DFT results

Formula & Symmetry & Case & Theory & Remark & Result \\
\hline
AlGe5Bi2 & C2/m & - & r²SCAN+rVV10 & - & magnetic moment 0.00 μB/atom \\
CuGaTeS & I2$_1$2$_1$2$_1$ & (011)-oriented surface, terminated by Cu over Te, from the bulk band edges & DFT (r2SCAN) & - & surface ionization energy 4.84 eV \\
SrLa$_5$Au$_6$ & Cmmm & - & DFT (r2SCAN) & - & colour CIELAB (L*) 84; colour CIELAB (a*) -7; colour CIELAB (b*) 21; colour CIELAB (C*) 22 \\
cubic strontium zirconate (100) on CdZnTe$_2$(001) [zincblende (100)] & - & - & r²SCAN+rVV10 & - & work of separation 0.87 J/m²; shortest distance across 2.03 Å; interface dipole -1.49 eV \\
Ti$_3$BO & Cmcm & - & DFT (r2SCAN) & - & plasma frequency 3.06 eV; rms Fermi velocity 2.60 ×10⁵ m/s; resistivity times mean free path 14.7 ×10⁻¹⁶ Ω m²; lowest plasma frequency 2.76 eV; highest plasma frequency 3.48 eV; resistivity times mean free path along best axis 11.2 ×10⁻¹⁶ Ω m² \\
GaAlO3 & R32 & - & DFT (r2SCAN) & - & bulk modulus 246 GPa \\
1:2 ordered perovskite Ba$_3$MgNb$_2$O$_9$ & - & vacant magnesium site (Va$_{Mg}$) & hybrid DFT (HSE06) & - & transition level above valence band (+4/+3) 1.04 eV; transition level below conduction band (+4/+3) 3.23 eV \\
Cs$_2$LiAsO$_4$ & Cmc2$_1$ & - & r²SCAN shifted to the HSE06 gap & - & refractive index at long wavelengths 1.67; electronic permittivity 2.79; refractive index at 589 nm 1.69; birefringence at long wavelengths 0.002; birefringence at 589 nm 0.002; Abbe number 55 \\
ZrBi$_3$ & Cmcm & - & r²SCAN+rVV10 & - & mean Bader basin volume (Zr) 17.0 Å³; mean Bader basin volume (Bi) 31.4 Å³ \\
BaZnGe & P6$_3$/mmc & - & HSE06 + SOC & - & undoped conductivity over relaxation time (300 K) 51 ×10¹⁸ per Ω m s; undoped conductivity over relaxation time (600 K) 53 ×10¹⁸ per Ω m s; undoped conductivity over relaxation time (900 K) 56 ×10¹⁸ per Ω m s \\
BeZnSi2Sb2P2 & C2 & - & DFT (r2SCAN) & doubtful & static dielectric constant 12.6 \\
BaTi$_6$O$_{13}$ & P$\bar{1}$ & 300 K & DFT (r2SCAN) & - & lattice thermal conductivity (a) 2.4 W/(m K); lattice thermal conductivity (b) 2.4 W/(m K); lattice thermal conductivity (c) 2.2 W/(m K) \\
BaPt2GaSi & P4/nmm & - & DFT (r2SCAN) & - & elastic constant (C11) 140 GPa; elastic constant (C12) 85.3 GPa; elastic constant (C13) 87.7 GPa; elastic constant (C33) 115 GPa; elastic constant (C44) 42.2 GPa; elastic constant (C66) 1.7 GPa \\
Y2RuRhAl & Imm2 & - & DFT (r2SCAN) & - & shear modulus 37.8 GPa; Young's modulus 102 GPa; Poisson ratio 0.35; density 6.78 g/cm³; hydrostatic bulk modulus 114 GPa; universal anisotropy index 0.93 \\
Ba$_2$ZnBi$_2$ & Ibam & hydrogen interstitial (H$_{i}$), at the chemical potential limit most favorable to the defect & r²SCAN+rVV10 with HSE06 band edges & further charges may be stable & formation energy with Fermi level at valence band top (charge +1) 1.34 eV; formation energy with Fermi level at valence band top (charge -1) 1.41 eV \\
NbS$_3$-I & - & holes in the valence band & r²SCAN + SOC & The undoped crystal's own electrons and holes change the coefficient by 10 μV/K or more up to 10¹⁹ per cm³ at 600 K and up to 10²⁰ at 900 K, and the second set's often at heavier doping and lower temperature too. Those values, of which some even have their sign reversed, hang on the gap, and on giving electrons and holes the same relaxation time. r2SCAN usually makes a gap too narrow. HSE06 gives these bands a gap of 1.09 eV & highest power factor over relaxation time (300 K) 14 ×10¹⁰ W/(m K² s); highest power factor over relaxation time (600 K) 21 ×10¹⁰ W/(m K² s); highest power factor over relaxation time (900 K) 23 ×10¹⁰ W/(m K² s) \\